DFT results

compound & space group & system & theory & result \\
\hline
FrSc(SeO4)2 & P-3 & interstitial Fr, in equilibrium with the phases into which the crystal would decompose & r2SCAN with HSE06 band edges & formation energy with Fermi level at valence band top (charge +1) -1.42 eV; formation energy with Fermi level at valence band top (charge 0) 3.10 eV; formation energy with Fermi level at valence band top (charge -1) 7.17 eV \\
C$_{18}$H$_{12}$N$_4$ & P$\bar{1}$, triclinic & - & r2SCAN+rVV10 & distance to the next valence band 0.93 eV \\
C$_{30}$H$_{30}$Dy$_2$N$_2$O$_{16}$ & P$\bar{1}$, triclinic & - & r2SCAN+rVV10 & distance to the next valence band 0.03 eV \\
La3AlO & Cmcm & - & r2SCAN+rVV10 & mean Bader basin volume (La) 26.6 Å³; mean Bader basin volume (Al) 34.8 Å³; mean Bader basin volume (O) 13.2 Å³ \\
Pt$_4$MoNb & Pmmm, orthorhombic & - & r2SCAN+SOC & calculated band gap 0.00 eV \\
Ca$_7$H$_{12}$Cl$_2$ & P$\bar{6}$, hexagonal & - & DFT (r2SCAN) & volume 13.1 Å³ per atom \\
LuKCs$_2$As$_2$ & Ibam, orthorhombic & - & r2SCAN+rVV10 & field gradient Vzz (Cs) -5.77 ×10²¹ V/m²; field gradient's asymmetry (Cs) 0.82; quadrupole coupling size (Cs) 0.479 MHz; highest NQR line (Cs) 0.095 MHz; field gradient Vzz (K) -3.46 ×10²¹ V/m²; field gradient's asymmetry (K) 0.30 \\
Mg8Ni3Mn2O13 & P-1 & - & r2SCAN+U & volume 9.5 Å³ per atom \\
Cd$_2$HgCs$_3$F$_9$ & P$\bar{3}$m1, trigonal & - & hybrid DFT (HSE06) & calculated least direct gap 4.44 eV; calculated band gap with spin-orbit coupling 4.03 eV; calculated least direct gap with spin-orbit coupling 4.36 eV \\
Ho3GaS6 & Cmc21 & - & DFT (r2SCAN) & highest phonon frequency 384 cm-1; highest longitudinal phonon frequency at gamma 384 cm-1; mean phonon frequency 198 cm-1; Debye temperature of the mean phonon frequency 379 K; widest phonon gap 9 cm-1; zero point energy 36.8 meV/atom \\
SnIrHfLi & F$\bar{4}$3m, cubic & - & AM05 & lowest optical phonon at the zone centre (negative if imaginary) 150.9 cm⁻¹; mean electronic relative permittivity 15.77; long-wavelength refractive index (mean over directions) 3.971; birefringence (extraordinary less ordinary index) 0.000 \\
C13H14ClNO2S2 & P21 & - & r2SCAN+rVV10 & energy above hull 218 meV/atom; cohesive energy 4.74 eV/atom; density 1.47 g/cm³ \\
GaPdO$_2$ & R$\bar{3}$m, rhombohedral & - & DFT (r2SCAN) & density of states within about 0.4 eV of the Fermi level 0.141 states/eV per atom \\
Pt$_2$RhMo$_3$ & P4/mmm, tetragonal & - & DFT (PBEsol) & resistivity times mean free path, ρλ (in the basal plane) 7.474 10⁻¹⁶ Ω m²; resistivity times mean free path, ρλ (along c) 14.79 10⁻¹⁶ Ω m²; Poisson's ratio (Hill average) 0.268; longitudinal speed of sound in a polycrystal 5.958 km/s; transverse speed of sound in a polycrystal 3.352 km/s; elastic Debye temperature 453.5 K \\
FeTaY & P4/nmm, tetragonal & - & DFT (r2SCAN) & interband ε2 (0.5 eV) 33; interband ε2 (0.75 eV) 20; interband ε2 (1 eV) 24; interband ε2 (1.25 eV) 25; interband ε2 (1.5 eV) 29; interband ε2 (2 eV) 19 \\
Pa$_3$Sb$_4$ & I$\bar{4}$3d, cubic & - & r2SCAN+rVV10 & energy above hull 0.0 meV/atom; cohesive energy 5.19 eV/atom; density 10.21 g/cm³; formation energy with spin-orbit coupling -0.677 eV/atom \\